First-principles data

Q: What does r²SCAN+rVV10 give for Cs3LaThSnS6 [P6322]?
A: The total magnetic moment is 0.00 μB per formula unit.

Q: What does r²SCAN+rVV10 give for CsHgF [P4/nmm]?
A: The magnetic moment is 0.00 μB per formula unit.

Task: estimate the r²SCANh result for TlBa2TaO6 [I4/m].
Answer: total spin moment per formula unit 0.00 μB

Q: What does r2SCAN meta-GGA give for Pb2OSe [P21/m]?
A: The magnetic moment per formula unit is 0.00 μB.

Q: What does r²SCAN+U give for FrMn2F6 [Fd-3m]?
A: The total magnetic moment per formula unit is 9.0 μB.

Task: estimate the r²SCAN+rVV10 result for NaLi3Sr2S4 [P4/nmm].
Answer: magnetic moment 0.00 μB/formula unit

Task: estimate the r2SCAN meta-GGA result for WMoB [P4/mbm].
Answer: magnetic moment 0.00 μB per formula unit

Task: estimate the r²SCAN+rVV10 result for UAsP [P4/nmm].
Answer: magnetic moment per formula unit 0.00 μB

Task: estimate the r2SCAN meta-GGA result for Sr2LuVO6 [Cmc21].
Answer: magnetic moment per formula unit 0.00 μB

Q: What does WC give for MnFe3 [P4/mmm] (remark: other calculations of this phase find no net moment)?
A: The total magnetic moment is 7.09 μB per formula unit.

Task: estimate the HSE06 hybrid DFT result for MgMnPt2 [Pmmm].
Answer: net magnetic moment per f.u. 0.00 μB

Task: estimate the r2SCAN meta-GGA result for YCrO3 [R-3c].
Answer: magnetic moment 0.00 μB/formula unit